| crystal | space group | functional | peak center of the strongest Raman line [cm⁻¹] | percent area of the most intense Raman band | differential Raman cross section per unit volume of the strongest line [×10⁻⁹ per cm per sr] | Raman scattering efficiency integrated over the whole spectrum [×10⁻⁹ per cm per sr] | average electronic permittivity εel |
|---|---|---|---|---|---|---|---|
| SnAg3F7 | Cm | r²SCAN | 530 | 66 | 240 | 370 | 2.91 |
| NaBH4 | P42/nmc | r²SCAN | 2394 | 58 | 330 | 570 | 2.47 |
| In2Zn3Te6 | R3 | r2SCAN+rVV10 and r2SCAN | 103 | 37 | 7700 | 21000 | 8.37 |
| Ge2SiO6 | C2/c | r²SCAN | 440 | 54 | 120 | 220 | 2.49 |